Simulation summary

When monoclinic strontium calcium tin selenide SrCa₂SnSe₄ (P2/m, No. 10) is calculated with r2SCAN+rVV10, the principal component of the electric field gradient at the strontium site is -0.86 ×10²¹ V/m², the strontium electric field gradient (EFG) asymmetry parameter is 0.20, the absolute value of the nuclear quadrupole coupling constant of strontium is 6.34 MHz, the highest-frequency Sr NQR line is 1.05 MHz, the principal component of the electric field gradient at the tin site is 0.31 ×10²¹ V/m² and the tin electric field gradient (EFG) asymmetry parameter is 0.37.
We ran DFT-r2SCAN on monoclinic La₈Mg₂In intermetallic (C2/m, No. 12) and found that its real part of the dielectric function at 633 nm is -12 and its optical dielectric constant (imaginary part, 633 nm) is 24.
When the point defect N_S in wittichenite BiCu₃S₃ (site 4a at 0.1 0.83 0.06) is calculated with DFT-HSE06, the (0/-1) acceptor level above the valence band is 0.56 eV and the (0/-1) acceptor level below the conduction band is 1.15 eV.
We ran r2SCAN+rVV10 with HSE06 band edges on P63/mmc Be(0001) on I4/mmm Ca4As2O(101) (remark: this method failed a lab check: a barrier's change between two metals on one substrate) and found that its electron barrier height is 0.715 eV and its hole barrier height is 1.14 eV.
When rhombohedral tin selenide Sn₃Se₄ (R-3m, No. 166) is calculated with r2SCAN+rVV10, the ρ_calc is 6.03 g/cm3, the signed distance to the hull of all other phases (positive above) is 39 meV atom⁻¹, the cohesive energy is 3.45 eV/atom and the DOS at E_F is 0.35 per eV per atom.
We ran r2SCAN+U on trigonal nickel platinum oxide Ni₄Pt₂O₉ (P-3c1, No. 165) and found that its atomic volume is 10.1 A^3/atom.
We ran r2SCAN+rVV10 with HSE06 band edges on Tm on In's site in Sc3In3ZrSe8 (R-3m) (remark: further charges may be stable) and found that its N_unpaired (excluding 4f, q = +2) is 0.00 and its N_unpaired (excluding 4f, q = +1) is 1.
When tetragonal F₂Zn is calculated with DFT-r2SCAN, the K_0 is 117 GPa. As measured, it has a bulk modulus of 105.2 GPa (adiabatic).
We ran r2SCAN and r2SCAN+rVV10 on tetragonal magnesium indium telluride MgIn₂Te₄ (I-4, No. 82) and found that its static relative permittivity is 10.3.
When trigonal Al₅As₅GaP (P3m1, No. 156) is calculated with GFN1-xTB (tight binding) (remark: without LO-TO splitting), the top zone-centre optical mode is 416 cm^-1.
We ran r2SCAN with HSE06 band edges on the point defect Na_C in cubic diamond (C) and found that its (+2/+1) double donor level above the valence band is 0.11 eV, its (+2/+1) double donor level below the conduction band is 5.19 eV, its (+1/0) donor level above the valence band is 1.60 eV, its (+1/0) donor level below the conduction band is 3.70 eV, its (0/-1) acceptor level above the valence band is 3.40 eV and its (0/-1) acceptor level below the conduction band is 1.90 eV.
When free carriers (electrons) in monoclinic AsSb₂Se₂ (C2/m, No. 12) is calculated with HSE06 + spin-orbit coupling, the thermopower S with 1e+18 carriers/cm³ at 300 K is -374 μV K⁻¹, the thermopower S with 1e+19 carriers/cm³ at 300 K is -187 μV K⁻¹ and the thermopower S with 1e+20 carriers/cm³ at 300 K is -68 μV K⁻¹.
When orthorhombic C₄NZr₅ (Immm, No. 71) is calculated with DFT-r2SCAN, the mean atoms-in-molecules (AIM) basin volume for Zr is 11.5 Å³, the mean atoms-in-molecules (AIM) basin volume for C is 14.5 Å³ and the mean atoms-in-molecules (AIM) basin volume for N is 13.4 Å³.
When I4/mmm In(110) on Cmcm ZrGe2(010) is calculated with r2SCAN+rVV10, the work of separation per unit area is 1.72 J m-2, the shortest interatomic distance across the interface is 2.76 Å and the interfacial contact potential is -0.270 eV.
We ran DFT-HSE06 on the (10-10) face of rhombohedral yttrium tantalum nitride YTaN₂ (R-3m, No. 166) (5.6 Å film) (remark: doubtful: it includes the strain energy of another functional's geometry) and found that its surface energy σ is 2.11 J m-2.
We ran DFT-r2SCAN on YbNi2H6 (P6/mmm) and found that its net magnetic moment μ is 0.00 Bohr magnetons per atom.